Computed values

Task: estimate the PBEsol result for Au$_{5}$Si$_{3}$ (Pnc2).
Answer: calculated band gap 0.0 eV

Task: estimate the HSE06 result for Sr$_{4}$Dy$_{2}$NiAl$_{2}$O$_{11}$ (C2/m) (remark: 4f levels left out).
Answer: calculated band gap 4.3 eV